monoclinic PaTl<sub>5</sub>S<sub>4</sub> (space group C2/m) was studied in r2SCAN+rVV10, where its Fermi-level density of states equals 0.23 per eV per atom.

orthorhombic Bi<sub>2</sub>Sc<sub>3</sub>Sb (space group Immm) was studied in r2SCAN+rVV10, where its Fermi-level density of states equals 0.16 per eV per atom.

Within r2SCAN, Mg2Rh3 (space group C2/m) is found to have a Fermi-level density of states of 0.51 per eV per atom.

Within r2SCAN, orthorhombic Sn<sub>3</sub>IrLa (space group Pmn2<sub>1</sub>) is found to have a Fermi-level density of states of 0.35 per eV per atom.

ScIn2S4 (space group Imma) was studied in r2SCAN, where its Fermi-level density of states equals 0.40 per eV per atom.

Zr2CS MAX phase (space group P63/mmc) was studied in r2SCAN, where its Fermi-level density of states equals 0.18 per eV per atom.

hexagonal GaNiMg<sub>2</sub> (space group P6<sub>3</sub>/mmc) was studied in r2SCAN, where its Fermi-level density of states equals 0.30 per eV per atom.

Within r2SCAN, Pd3PtCu4 (space group P4/mmm) is found to have a Fermi-level density of states of 0.55 per eV per atom.

rhombohedral AuPt<sub>8</sub>Ca<sub>3</sub> (space group R3m) was studied in r2SCAN, where its Fermi-level density of states equals 0.64 per eV per atom.

Within r2SCAN, Ta4Nb2Mo (space group P-1) is found to have a Fermi-level density of states of 1.09 per eV per atom.

Within r2SCAN, orthorhombic SnGaY<sub>2</sub> (space group Amm2) is found to have a Fermi-level density of states of 0.64 per eV per atom.

orthorhombic SnAu<sub>2</sub>Mg (space group Cmcm) was studied in r2SCAN, where its Fermi-level density of states equals 0.32 per eV per atom.

trigonal Pa<sub>9</sub>O<sub>2</sub>N<sub>14</sub> (space group P-3) was studied in r2SCAN, where its Fermi-level density of states equals 0.46 per eV per atom.

monoclinic Co<sub>2</sub>FeLa<sub>8</sub> (space group C2/m) was studied in r2SCAN, where its Fermi-level density of states equals 0.94 per eV per atom.

rhombohedral Hf<sub>4</sub>C<sub>2</sub>Te (space group R-3m) was studied in r2SCAN, where its Fermi-level density of states equals 0.49 per eV per atom.

Ba8Bi5Se (space group I-4) was studied in r2SCAN+rVV10, where its Fermi-level density of states equals 0.64 per eV per atom.